WNiPt3 (C2/c, no. 15) | r2SCAN meta-GGA | elastic constant C11: 479 GPa | elastic constant C12: 214 GPa | elastic constant C13: 189 GPa | elastic constant C22: 427 GPa | elastic constant C23: 174 GPa | elastic constant C33: 508 GPa
Zn3Al24O40 (Cm, no. 8) | r2SCAN meta-GGA | elastic constant C46: -33.6 GPa
Ba7Nb3O15 (P1, no. 1) | r2SCAN meta-GGA | elastic constant C11: 135 GPa | elastic constant C12: 53.3 GPa | elastic constant C13: 54.0 GPa | elastic constant C22: 126 GPa | elastic constant C23: 46.2 GPa | elastic constant C33: 134 GPa
HgCd(SeCN)4 (I-4, no. 82) | r2SCAN meta-GGA | elastic constant C16: -0.1 GPa
C8H10N2O3 (Cc, no. 9) | r2SCAN+rVV10 | elastic constant C44: 8.6 GPa | elastic constant C55: 8.2 GPa | elastic constant C66: 3.4 GPa | elastic constant C15: 4.0 GPa | elastic constant C25: 2.4 GPa | elastic constant C35: 2.2 GPa
Ag2Cr3NbS8 (C2, no. 5) | r2SCAN meta-GGA | elastic constant C11: 124 GPa | elastic constant C12: 66.7 GPa | elastic constant C13: 61.4 GPa | elastic constant C22: 121 GPa | elastic constant C23: 63.2 GPa | elastic constant C33: 131 GPa
La6GeP2Se3 (C2/m, no. 12) | r2SCAN+rVV10 | elastic constant C11: 162 GPa | elastic constant C12: 25.3 GPa | elastic constant C13: 30.3 GPa | elastic constant C22: 128 GPa | elastic constant C23: 67.4 GPa | elastic constant C33: 120 GPa
Ba3Pd4Sn4 (Immm, no. 71) | r2SCAN meta-GGA | elastic constant C44: 26.5 GPa | elastic constant C55: 9.0 GPa | elastic constant C66: 18.7 GPa
La2MnO2Se2 (Cmc2_1, no. 36) | r2SCAN and HSE06 | elastic constant C11: 148 GPa | elastic constant C12: 54.8 GPa | elastic constant C13: 39.4 GPa | elastic constant C22: 120 GPa | elastic constant C23: 55.1 GPa | elastic constant C33: 98.7 GPa
Ti4SnC2Te (P-6m2, no. 187) | r2SCAN meta-GGA | elastic constant C11: 265 GPa | elastic constant C12: 93.0 GPa | elastic constant C13: 75.4 GPa | elastic constant C33: 270 GPa | elastic constant C44: 99.7 GPa
Ba6Ir2Au (P-31m, no. 162) | r2SCAN meta-GGA | elastic constant C11: 36.5 GPa | elastic constant C12: 17.9 GPa | elastic constant C13: 13.2 GPa | elastic constant C33: 29.0 GPa | elastic constant C44: 8.1 GPa | elastic constant C15: -1.4 GPa
Zn(O2)F2 (P2/c, no. 13) | r2SCAN+rVV10 | elastic constant C46: -1.5 GPa
CuInTeS (R3m, no. 160) | r2SCAN+rVV10 | elastic constant C11: 86.7 GPa | elastic constant C12: 55.4 GPa | elastic constant C13: 40.6 GPa | elastic constant C33: 101 GPa | elastic constant C44: 18.2 GPa | elastic constant C14: -8.2 GPa
Ca4TbO(BO3)3 (Cm, no. 8) | r2SCAN meta-GGA | elastic constant C46: 4.6 GPa
Nb3W5 (Im-3m, no. 229) | r2SCAN meta-GGA | elastic constant C11: 447 GPa | elastic constant C12: 176 GPa | elastic constant C44: 85.5 GPa
La2Mg3Ru2 (C2/m) | r2SCAN meta-GGA (remark: elastically unstable) | elastic constant C46: -12.4 GPa
Mg3FeSi2O8 (Pmc2_1, no. 26) | r2SCAN+U and HSE06 | elastic constant C11: 249 GPa | elastic constant C12: 79.4 GPa | elastic constant C13: 82.9 GPa | elastic constant C22: 313 GPa | elastic constant C23: 78.2 GPa | elastic constant C33: 192 GPa
Mg3Rh2In (Cmmm, no. 65) | r2SCAN meta-GGA | elastic constant C44: 89.1 GPa | elastic constant C55: 66.3 GPa | elastic constant C66: 0.8 GPa
Ba6Te5S (C2/m) | r2SCAN+rVV10 | elastic constant C11: 58.8 GPa | elastic constant C12: 17.7 GPa | elastic constant C13: 25.4 GPa | elastic constant C22: 58.6 GPa | elastic constant C23: 25.3 GPa | elastic constant C33: 51.0 GPa
NaPt3O4 (Pm-3n, no. 223) | r2SCAN meta-GGA | elastic constant C11: 327 GPa | elastic constant C12: 167 GPa | elastic constant C44: 68.0 GPa
MgP3O9 (Cc, no. 9) | r2SCAN and HSE06 | elastic constant C46: 1.0 GPa
CrMnAl24 (C2/m, no. 12) | r2SCAN meta-GGA | elastic constant C44: 68.7 GPa | elastic constant C55: 60.8 GPa | elastic constant C66: 68.2 GPa | elastic constant C15: -0.6 GPa | elastic constant C25: 0.8 GPa | elastic constant C35: -0.1 GPa
Er2Pt (Pnma, no. 62) | r2SCAN meta-GGA | elastic constant C11: 109 GPa | elastic constant C12: 57.6 GPa | elastic constant C13: 59.4 GPa | elastic constant C22: 127 GPa | elastic constant C23: 65.5 GPa | elastic constant C33: 126 GPa
Sr3Si8P14 (P2_1/c, no. 14) | r2SCAN meta-GGA | elastic constant C46: -7.1 GPa
Se2S (P2_1, no. 4) | r2SCAN+rVV10 | elastic constant C11: 19.6 GPa | elastic constant C12: 5.7 GPa | elastic constant C13: 10.5 GPa | elastic constant C22: 21.0 GPa | elastic constant C23: 11.2 GPa | elastic constant C33: 93.5 GPa
Rb3K2IO6 (C2/m, no. 12) | r2SCAN meta-GGA | elastic constant C44: 6.3 GPa | elastic constant C55: 24.7 GPa | elastic constant C66: 21.2 GPa | elastic constant C15: 9.9 GPa | elastic constant C25: -3.6 GPa | elastic constant C35: 4.4 GPa
YMn6Al6 (Imm2, no. 44) | r2SCAN meta-GGA | elastic constant C11: 241 GPa | elastic constant C12: 20.4 GPa | elastic constant C13: 29.2 GPa | elastic constant C22: 210 GPa | elastic constant C23: 38.8 GPa | elastic constant C33: 168 GPa
Ni2IrZn8 (C2/m, no. 12) | r2SCAN meta-GGA | elastic constant C11: 201 GPa | elastic constant C12: 125 GPa | elastic constant C13: 70.5 GPa | elastic constant C22: 192 GPa | elastic constant C23: 108 GPa | elastic constant C33: 260 GPa
CaYCo (Cmcm) | r2SCAN meta-GGA | elastic constant C11: 70.0 GPa | elastic constant C12: 26.2 GPa | elastic constant C13: 21.3 GPa | elastic constant C22: 33.5 GPa | elastic constant C23: 21.6 GPa | elastic constant C33: 72.2 GPa
SrMn(SeO4)2 (R-3) | r2SCAN+U | elastic constant C11: 107 GPa | elastic constant C12: 48.4 GPa | elastic constant C13: 37.8 GPa | elastic constant C33: 71.5 GPa | elastic constant C44: 34.2 GPa | elastic constant C14: 10.9 GPa
Ba9La2S12 (C2/m, no. 12) | r2SCAN+rVV10 | elastic constant C46: -10.1 GPa
NaBaB9O15 (R3c, no. 161) | r2SCAN meta-GGA | elastic constant C11: 71.4 GPa | elastic constant C12: 28.1 GPa | elastic constant C13: 38.9 GPa | elastic constant C33: 104 GPa | elastic constant C44: 33.6 GPa | elastic constant C14: 15.9 GPa